First-principles data

With GGA-PBEsol, we obtain for CaZn2Sb2 (space group P-3m1) an electronic density of states near the Fermi level (within about 0.2 eV) of 0.049 states/eV per atom, an elastic constant C11 of 92.47 GPa, an elastic constant C12 of 36.43 GPa, an elastic constant C13 of 29.25 GPa, an elastic constant C33 of 77.32 GPa and an elastic constant C44 of -1.63 GPa.